TaMo<sub>2</sub>B<sub>2</sub> [P4/mbm, tetragonal] / r²SCAN / mass per unit volume: 11.13 g cm⁻³ / E<sub>hull</sub> (compound itself excluded from the hull): 97 meV atom⁻¹ / atomization energy per atom: 6.82 eV per atom / Fermi-level density of states: 0.48 per eV per atom
Mg<sub>2</sub>NiSn [F-43m, cubic] / GGA-PBE / mass per unit volume: 5.25 g cm⁻³ / E<sub>hull</sub> (compound itself excluded from the hull): 168 meV atom⁻¹ / atomization energy per atom: 2.78 eV per atom / Fermi-level density of states: 0.42 per eV per atom
RhIn [P6/mmm, hexagonal] / r²SCAN / mass per unit volume: 9.22 g cm⁻³ / E<sub>hull</sub> (compound itself excluded from the hull): 133 meV atom⁻¹ / atomization energy per atom: 4.30 eV per atom / Fermi-level density of states: 0.39 per eV per atom
K<sub>5</sub>V<sub>10</sub>O<sub>4</sub>F<sub>17</sub> [Cmmm, orthorhombic] / r2SCAN+U / mass per unit volume: 3.79 g cm⁻³
Pt<sub>3</sub>P<sub>2</sub> [Ibam, orthorhombic] / r²SCAN / mass per unit volume: 13.85 g cm⁻³ / E<sub>hull</sub> (compound itself excluded from the hull): 123 meV atom⁻¹ / atomization energy per atom: 5.19 eV per atom / Fermi-level density of states: 0.22 per eV per atom
Au<sub>4</sub>In [P2<sub>1</sub>/m, monoclinic] / r²SCAN / mass per unit volume: 16.49 g cm⁻³ / E<sub>hull</sub> (compound itself excluded from the hull): 0 meV atom⁻¹ / atomization energy per atom: 3.33 eV per atom / Fermi-level density of states: 0.30 per eV per atom
Ho<sub>5</sub>In<sub>3</sub> [I4/mcm, tetragonal] / r²SCAN / mass per unit volume: 8.83 g cm⁻³ / E<sub>hull</sub> (compound itself excluded from the hull): 2 meV atom⁻¹ / Fermi-level density of states: 0.70 per eV per atom
cesium tin iodide [P4/mbm, tetragonal] / r²SCAN / mass per unit volume: 4.42 g cm⁻³ / E<sub>hull</sub> (compound itself excluded from the hull): 9 meV atom⁻¹ / atomization energy per atom: 2.60 eV per atom
CsSb<sub>2</sub>Se<sub>4</sub> [P-1, triclinic] / r2SCAN+rVV10 / mass per unit volume: 5.29 g cm⁻³ / E<sub>hull</sub> (compound itself excluded from the hull): -17 meV atom⁻¹ / atomization energy per atom: 3.07 eV per atom
MgGaSbTe [Pmm2] / r2SCAN+rVV10 / mass per unit volume: 4.62 g cm⁻³ / E<sub>hull</sub> (compound itself excluded from the hull): 39 meV atom⁻¹ / atomization energy per atom: 3.12 eV per atom
Na<sub>2</sub>MnReO<sub>6</sub> [P-1, triclinic] / r²SCAN / mass per unit volume: 5.99 g cm⁻³ / E<sub>hull</sub> (compound itself excluded from the hull): 79 meV atom⁻¹ / atomization energy per atom: 4.94 eV per atom / Fermi-level density of states: 0.09 per eV per atom
Hg<sub>2</sub>SiTe<sub>4</sub> [I-42m, tetragonal] / r2SCAN+rVV10 / mass per unit volume: 6.77 g cm⁻³ / atomization energy per atom: 2.39 eV per atom
ScAl<sub>3</sub>O<sub>6</sub> [C222, orthorhombic] / r²SCAN / mass per unit volume: 2.68 g cm⁻³ / atomization energy per atom: 6.41 eV per atom
Sc2RhAl3 [P63/mmc] / r²SCAN / mass per unit volume: 4.42 g cm⁻³ / E<sub>hull</sub> (compound itself excluded from the hull): -30 meV atom⁻¹ / atomization energy per atom: 4.86 eV per atom / Fermi-level density of states: 0.32 per eV per atom
Pr<sub>2</sub>Fe<sub>2</sub>O<sub>3</sub>S<sub>2</sub> [I4/mmm, tetragonal] / r²SCAN / mass per unit volume: 5.83 g cm⁻³
scheelite lithium holmium fluoride / r²SCAN / mass per unit volume: 5.88 g cm⁻³ / E<sub>hull</sub> (compound itself excluded from the hull): -12 meV atom⁻¹ [experimental value: density = 5.72 g/cm³ (scheelite)]
Sc<sub>4</sub>Ru<sub>3</sub>Cu<sub>4</sub>Zn<sub>7</sub> [P4/mmm, tetragonal] / r²SCAN / mass per unit volume: 7.50 g cm⁻³ / atomization energy per atom: 3.67 eV per atom / Fermi-level density of states: 0.38 per eV per atom
Rb2Si2O5 [P21/c] / r2SCAN+rVV10 / mass per unit volume: 3.34 g cm⁻³ / E<sub>hull</sub> (compound itself excluded from the hull): 18 meV atom⁻¹ / atomization energy per atom: 5.59 eV per atom [experimental value: Rb2Si2O5 (amorphous): density = 3.275 g/cm³]
rhombohedral zinc indium sulfide [R3m, rhombohedral] / r²SCAN / mass per unit volume: 4.33 g cm⁻³ / E<sub>hull</sub> (compound itself excluded from the hull): 69 meV atom⁻¹ / atomization energy per atom: 3.34 eV per atom [experimental value: density = 4.42 g/cm³ ((III)a layered polytype)]
aluminum oxybromide [Pmmn, orthorhombic] / rev-vdW-DF2 / mass per unit volume: 4.08 g cm⁻³ / E<sub>hull</sub> (compound itself excluded from the hull): 45 meV atom⁻¹
EuCuCl<sub>4</sub> [Fddd, orthorhombic] / r2SCAN+rVV10 / mass per unit volume: 4.02 g cm⁻³ / E<sub>hull</sub> (compound itself excluded from the hull): 25 meV atom⁻¹ / atomization energy per atom: 3.83 eV per atom / Fermi-level density of states: 0.60 per eV per atom
NaSnC<sub>8</sub> [P-3m1, trigonal] / r2SCAN+rVV10 / mass per unit volume: 2.85 g cm⁻³ / atomization energy per atom: 6.64 eV per atom / Fermi-level density of states: 0.168 per eV per atom
Ca<sub>2</sub>PbMoO<sub>6</sub> [P2<sub>1</sub>, monoclinic] / r²SCAN / mass per unit volume: 5.91 g cm⁻³ / atomization energy per atom: 5.46 eV per atom
Ba2TeCl3 [I4/mmm] / GGA-PBE / mass per unit volume: 3.95 g cm⁻³ / E<sub>hull</sub> (compound itself excluded from the hull): 43 meV atom⁻¹ / atomization energy per atom: 3.98 eV per atom
rubidium zirconate [Cmc2<sub>1</sub>, orthorhombic] / r²SCAN / mass per unit volume: 4.39 g cm⁻³ / E<sub>hull</sub> (compound itself excluded from the hull): -48 meV atom⁻¹ / atomization energy per atom: 5.28 eV per atom
KSrNbTcO<sub>6</sub> [F-43m, cubic] / HSE / mass per unit volume: 5.50 g cm⁻³
NbMoWReS<sub>8</sub> [Pmm2, orthorhombic] / r2SCAN+D3(BJ) / mass per unit volume: 6.288 g cm⁻³ / average distance from each atom to its closest neighbor: 2.399 Å / a-axis lattice constant: 3.233 Å / lattice parameter b: 11.97 Å / unit cell dimension c: 5.563 Å / average bond length from W to its 6 closest atoms: 2.409 Å
CaCu4As2 [R-3m] / r²SCAN / mass per unit volume: 6.65 g cm⁻³ / E<sub>hull</sub> (compound itself excluded from the hull): 15 meV atom⁻¹ / atomization energy per atom: 3.75 eV per atom / Fermi-level density of states: 0.19 per eV per atom
Ag<sub>2</sub>GeS<sub>3</sub> [Cmc2<sub>1</sub>, orthorhombic] / r2SCAN+rVV10 / mass per unit volume: 4.85 g cm⁻³ / E<sub>hull</sub> (compound itself excluded from the hull): 7 meV atom⁻¹ / atomization energy per atom: 3.55 eV per atom [experimental value: density = 4.82 g/cm³ (orthorhombic, experimental)]
SmRhIn5 [P4/mmm] / r²SCAN / mass per unit volume: 8.47 g cm⁻³ / E<sub>hull</sub> (compound itself excluded from the hull): -28 meV atom⁻¹ / Fermi-level density of states: 0.30 per eV per atom
Mg<sub>5</sub>NiMnO<sub>8</sub> [Immm, orthorhombic] / GGA-PBE / mass per unit volume: 4.12 g cm⁻³ / E<sub>hull</sub> (compound itself excluded from the hull): 194 meV atom⁻¹ / atomization energy per atom: 4.82 eV per atom / Fermi-level density of states: 0.09 per eV per atom
Rb2AgF4 [Cmce] / r²SCAN / mass per unit volume: 4.37 g cm⁻³ / E<sub>hull</sub> (compound itself excluded from the hull): -4 meV atom⁻¹